First-principles data

* niobium(V) oxybromide (P-42_1m, #113), temp. 300 K: r2SCAN+rVV10 a-axis lattice thermal conductivity of a single 100 nm grain 0.37 W m-1 K-1, intragrain lattice thermal conductivity along b for a grain size of 100 nm 0.37 W m-1 K-1, lattice thermal conductivity along the c axis within a single 100 nm grain 4.9 W m-1 K-1
* Naples yellow (Ima2, #46), temp. 600 K: r2SCAN a-axis lattice thermal conductivity of a single 100 nm grain 1.3 W m-1 K-1, intragrain lattice thermal conductivity along b for a grain size of 100 nm 1.1 W m-1 K-1, lattice thermal conductivity along the c axis within a single 100 nm grain 1.1 W m-1 K-1
* YSbSe3 (P21/m), at 600 K: r2SCAN+rVV10 a-axis lattice thermal conductivity of a single 100 nm grain 1.2 W m-1 K-1, intragrain lattice thermal conductivity along b for a grain size of 100 nm 2.2 W m-1 K-1, lattice thermal conductivity along the c axis within a single 100 nm grain 0.31 W m-1 K-1
* Y2Te4O11 (C2/c, #15), temp. 300 K: r2SCAN a-axis lattice thermal conductivity of a single 100 nm grain 2.5 W m-1 K-1, intragrain lattice thermal conductivity along b for a grain size of 100 nm 2.0 W m-1 K-1, lattice thermal conductivity along the c axis within a single 100 nm grain 1.7 W m-1 K-1
* ZnGa2Se3S (P1, #1), temp. 600 K: r2SCAN a-axis lattice thermal conductivity of a single 100 nm grain 2.4 W m-1 K-1, intragrain lattice thermal conductivity along b for a grain size of 100 nm 2.5 W m-1 K-1, lattice thermal conductivity along the c axis within a single 100 nm grain 3.0 W m-1 K-1
* sarcopside-type tribasic magnesium phosphate, temp. 300 K: r2SCAN a-axis lattice thermal conductivity of a single 100 nm grain 4.5 W m-1 K-1, intragrain lattice thermal conductivity along b for a grain size of 100 nm 6.9 W m-1 K-1, lattice thermal conductivity along the c axis within a single 100 nm grain 4.8 W m-1 K-1
* FeRhF6 (R-3), at 600 K: r2SCAN+U a-axis lattice thermal conductivity of a single 100 nm grain 4.5 W m-1 K-1, intragrain lattice thermal conductivity along b for a grain size of 100 nm 4.5 W m-1 K-1, lattice thermal conductivity along the c axis within a single 100 nm grain 6.4 W m-1 K-1
* cesium manganese trichloride (R-3m, #166), temp. 300 K: r2SCAN+U+rVV10 a-axis lattice thermal conductivity of a single 100 nm grain 0.63 W m-1 K-1, intragrain lattice thermal conductivity along b for a grain size of 100 nm 0.63 W m-1 K-1, lattice thermal conductivity along the c axis within a single 100 nm grain 0.87 W m-1 K-1
* Li2ZnSiO4 (Pmn21), at 300 K: r2SCAN a-axis lattice thermal conductivity of a single 100 nm grain 10 W m-1 K-1, intragrain lattice thermal conductivity along b for a grain size of 100 nm 4.8 W m-1 K-1, lattice thermal conductivity along the c axis within a single 100 nm grain 7.8 W m-1 K-1
* CuIn2AsTe2 (I-4m2, #119), temp. 300 K: r2SCAN+rVV10 a-axis lattice thermal conductivity of a single 100 nm grain 4.8 W m-1 K-1, intragrain lattice thermal conductivity along b for a grain size of 100 nm 4.8 W m-1 K-1, lattice thermal conductivity along the c axis within a single 100 nm grain 2.7 W m-1 K-1
* InO(OH) (Pmn21), at 600 K: r2SCAN a-axis lattice thermal conductivity of a single 100 nm grain 7.0 W m-1 K-1, intragrain lattice thermal conductivity along b for a grain size of 100 nm 4.0 W m-1 K-1, lattice thermal conductivity along the c axis within a single 100 nm grain 5.0 W m-1 K-1
* Sr3ScCrO6 (R-3c, #167), temp. 600 K: r2SCAN+U a-axis lattice thermal conductivity of a single 100 nm grain 2.3 W m-1 K-1, intragrain lattice thermal conductivity along b for a grain size of 100 nm 2.3 W m-1 K-1, lattice thermal conductivity along the c axis within a single 100 nm grain 6.2 W m-1 K-1
* Ca2RuSbO6 (P2_1/c, #14), temp. 600 K: r2SCAN a-axis lattice thermal conductivity of a single 100 nm grain 2.8 W m-1 K-1, intragrain lattice thermal conductivity along b for a grain size of 100 nm 2.9 W m-1 K-1, lattice thermal conductivity along the c axis within a single 100 nm grain 2.6 W m-1 K-1
* Mg6MnVO8 (P4/mmm, #123), temp. 600 K: r2SCAN+U a-axis lattice thermal conductivity of a single 100 nm grain 8.2 W m-1 K-1, intragrain lattice thermal conductivity along b for a grain size of 100 nm 8.2 W m-1 K-1, lattice thermal conductivity along the c axis within a single 100 nm grain 5.5 W m-1 K-1
* ZnIn2Te2S2 (P1, #1), temp. 300 K: r2SCAN+rVV10 a-axis lattice thermal conductivity of a single 100 nm grain 2.1 W m-1 K-1, intragrain lattice thermal conductivity along b for a grain size of 100 nm 2.7 W m-1 K-1, lattice thermal conductivity along the c axis within a single 100 nm grain 3.1 W m-1 K-1
* NiSnTeO6 (P-31c, #163), temp. 300 K: r2SCAN+U a-axis lattice thermal conductivity of a single 100 nm grain 11 W m-1 K-1, intragrain lattice thermal conductivity along b for a grain size of 100 nm 11 W m-1 K-1, lattice thermal conductivity along the c axis within a single 100 nm grain 12 W m-1 K-1